First-principles data

r²SCAN predicts that CaMg8Zn4 (space group I4/mmm) has an energy above the convex hull of 1 meV atom⁻¹, a cohesive energy of 1.78 eV/atom, a Fermi-level density of states of 0.30 per eV per atom, an unrenormalised electronic heat capacity coefficient of 9.2 mJ/(mol K²) and a calculated density of 3.13 g cm⁻³.
r²SCAN predicts that TbNiSb2 (space group P4/nmm) (remark: 4f levels left out) has an energy above the convex hull of 58 meV atom⁻¹, a Fermi-level density of states of 0.55 per eV per atom, an unrenormalised electronic heat capacity coefficient of 5.20 mJ/(mol K²), a calculated density of 8.60 g cm⁻³ and a formation energy with SOC of -0.769 eV/atom.
r²SCAN predicts that NbRhTa4 (space group Cmmm, No. 65) has an energy above the convex hull of 9 meV atom⁻¹, a cohesive energy of 7.53 eV/atom, a Fermi-level density of states of 0.53 per eV per atom, an unrenormalised electronic heat capacity coefficient of 7.50 mJ/(mol K²), a calculated density of 14.86 g cm⁻³ and a formation energy with SOC of -0.250 eV/atom.
r²SCAN predicts that Bi2Pd6Sn (space group I4mm, No. 107) has an energy above the convex hull of 23 meV atom⁻¹, a cohesive energy of 3.96 eV/atom, a Fermi-level density of states of 0.37 per eV per atom, an unrenormalised electronic heat capacity coefficient of 7.92 mJ/(mol K²), a calculated density of 11.23 g cm⁻³ and a formation energy with SOC of -0.326 eV/atom.